Calculations on ScCoGe (P-62m) with r2SCAN (remark: the magnetic order is undecided) yield a magnetic moment per atom of 0.13 μ_B/atom.

Calculations on LaSc₃Al₈ (R3m) with r2SCAN (remark: metallic, and in good metals electrons carry most of the heat) yield a K/G of 1.37, a longitudinal sound velocity of 6.91 km s⁻¹, a transverse speed of sound of 4.20 km s⁻¹, a Debye velocity of 4.64 km s⁻¹, a Debye temperature (Θ_D) of 516 K and an amorphous limit of the lattice thermal conductivity of 1.2 W/m-K.

Calculations on K on Ra's site in Ra2B5O9I (Pnn2) (site 4c at 0.22 0.55 0.15) with r²SCAN with HSE06 band edges (remark: further charges may be stable) yield a number of unpaired electrons in the 0 charge state of 1 and a number of unpaired electrons in the -1 charge state of 0.00.

With PBEsol, we obtain for MgAs₂ (I4₁22) an elastic tensor component C13 of 31.27 GPa, an elastic tensor component C33 of 85.30 GPa, an elastic tensor component C44 of 22.47 GPa and a VRH Poisson's ratio of 0.324.

With r2SCAN, we obtain for NiAgCu₆ (P2/m) (at 7.5 GPa) a longest Cu–neighbour distance in the first coordination sphere of 2.636 Å and a dilatation ΔV/V of -4.168 %.

With r²SCAN+rVV10, we obtain for CsKLiCl₃ (Cmcm) a hole effective mass along a of 2.6 m₀, a b-axis hole mass m_h,b of 7.9 m₀ and a c-axis hole effective mass of 37 m₀.

With r²SCAN+U+rVV10 shifted to the HSE06 gap, we obtain for K₂CaVCl₆ (Fm-3m) a static refractive index n(0) of 1.67, a high-frequency dielectric constant of 2.79, a refractive index at 589 nm of 1.69, an Abbe no. of 44, a direct absorption onset at α = 1 μm⁻¹ of 5.22 eV and a theoretical absorption onset energy minus bandgap of 1.06 eV.

With r2SCAN, we obtain for Zr₆CoSn₂ (P-62m) a Zr 4d contribution to N(E_F) in states per eV per Zr atom of 1.00, a Co 3d contribution to N(E_F) in states per eV per Co atom of 0.75, a Sn 5s contribution to N(E_F) in states per eV per Sn atom of 0.010 and a Sn 5p contribution to N(E_F) in states per eV per Sn atom of 0.22.

Calculations on CaYPt₂ (Pmn2₁) with r2SCAN yield a formation energy per atom of -1.17 eV per atom.

With HSE06, we obtain for cadmium indium selenide (I-42m) a high-frequency dielectric constant of 6.49, a n of 2.55, a Δn of 0.042, a R (below E_g) of 0.190 and an α_el of 30.7 Å³ per formula unit.

With r2SCAN, we obtain for the 237Np Mössbauer spectrum of Tl₂NpO₂F₄ (C2/m) a Np isomer shift relative to NpAl₂ of -53 mm/s.

With r2SCAN, we obtain for Ca₂Zn₄In₃Al (P-4m2) a bare plasma frequency ω_pl of 5.80 eV, a v_F,rms of 8.77 ×10⁵ m/s, a bulk resistivity × electron mean free path of 13.3 ×10⁻¹⁶ Ω m², an ω_p,min of 5.18 eV, a plasma frequency along the direction where it is highest of 6.08 eV and a resistivity × MFP along the best axis of 12.4 ×10⁻¹⁶ Ω m².

With r2SCAN, we obtain for a (100)-oriented BaCuScSeS₂ surface (Cmcm) (top layer BaCuScSeS₂, then BaCuScSeS₂) a theoretical band gap at the surface of 0.75 eV.

Calculations on Ni₄Pt₃ (Immm) with r2SCAN yield a Ni 3d contribution to N(E_F) in states per eV per Ni atom of 1.25 and a Pt 5d contribution to N(E_F) in states per eV per Pt atom of 0.53.

Calculations on niobium dioxide (P2₁/c) with r²SCAN+SOC (remark: The undoped crystal's own electrons and holes change the coefficient by 10 μV/K or more up to 10¹⁸ per cm³ at 300 K, up to 10²⁰ at 600 K and up to 10²¹ at 900 K, and the second set's often at heavier doping and lower temperature too. Those values, of which some even have their sign reversed, hang on the gap, and on giving electrons and holes the same relaxation time. r2SCAN usually makes a gap too narrow. HSE06 gives these bands a gap of 0.99 eV) yield an intrinsic charge-carrier density (n_i, 300 K) of 2.9e+17 cm⁻³, an intrinsic charge-carrier density (n_i, 600 K) of 3.1e+19 cm⁻³ and an intrinsic charge-carrier density (n_i, 900 K) of 1.7e+20 cm⁻³.

With r²SCAN+rVV10, we obtain for CdZn₃Se₄ (Amm2) a G-modulus of 24.0 GPa, an elastic modulus (E) of 64.0 GPa, a Poisson's ratio σ of 0.33, a theoretical density of 5.43 g/cm^3, a bulk modulus −V(∂P/∂V) of 63.3 GPa and an elastic anisotropy index Aᵁ of 0.87.